DFT results

According to r2SCAN+rVV10, InMoO4(O2) [P21/m, No. 11] has a heat of formation of -1.5 eV per atom.
At the r2SCAN with HSE06 band edges level, a LaSi/AlGaAs2(110) stack (remark: this method failed a lab check: a barrier's change between two contacts on one III–V crystal; this method failed a lab check: a barrier's change between two nitrides or other such compounds on Si or Ge) shows an n-type Schottky barrier height of 0.960 eV and a p-type Schottky barrier height of 0.779 eV.
According to r2SCAN+rVV10, a-Se-Te-As-Ge (27 at.% Te, 20 at.% As and 20 at.% Ge, balance Se) (remark: a learned potential made the glass) has an optical dielectric constant of 10.0 and a static dielectric constant κ of 15.2.
According to DFT (r2SCAN), HfNbMoIr [F-43m] has an Ir 5d orbital occupancy per atom of 7.8 and a centroid of the occupied Ir 5d PDOS (EF = 0) of -3.96 eV.
According to r2SCAN+rVV10, hexagonal Co(10-11) grown on YNiSb(110) (remark: this method failed a lab check: work of separation) has a work of separation (WoS) of 2.84 J m-2.
At the DFT (r2SCAN) level, the 119Sn Mössbauer spectrum of PuScSn6 [P4/mmm, No. 123] shows an average isomer shift relative to CaSnO3 or SnO2 of 2.44 mm/s.
At the DFT (r2SCAN) level, Mg8SnBi2 [C2/m] shows a K0 of 40 GPa.
At the DFT (r2SCAN) level, Fe5IrSi2 [P-4m2, No. 115] shows a dNN(Fe–Fe) of 2.42 Å, a Fe–Si nearest-neighbor distance of 2.46 Å and an Ir–Si nearest-neighbor distance of 2.49 Å.
At the PBEsol+DMFT at 600 K with a fixed double counting level, FeNi4Zn3 [P4/mmm, No. 123] shows a spectral weight on magnetic ions normalised to the total at the poorer edge of the DMFT energy gap, assigned 0 if there is no gap or a broad band sets it of 0.00 %.
According to r2SCAN+U shifted to the HSE06 gap, Fe4(PO4)3 [Cc, No. 9] has a calculated absorption onset energy minus bandgap of 0.00 eV, a lowest photon energy with direct absorption coefficient α_dir ≥ 10 μm⁻¹ of 3.84 eV, a coefficient of direct absorption for 589 nm light of 0.12 per μm and an ideal solar conversion efficiency of a 0.5 micron thick PV cell without phonon-assisted absorption of 16.3 %.
According to r2SCAN+rVV10, La8Sb3Te4Se [R-3m, No. 166] has an ε2^inter(3 eV) of 7.0 and an ε2^inter(5 eV) of 8.9.
At the r2SCAN+U level, a chemically disordered alloy of Ti0.5V0.5O2 [Pmma, No. 51] (remark: The cell didn't keep the structure that is given, since the atoms of one kind of site moved 0.16 Å together, so its values are those of a distorted form) shows a heat of formation of -2.9 eV per atom.